First-principles data

r²SCAN predicts that orthorhombic KEu2CuS6 (Fddd) has a bulk modulus of 26 GPa.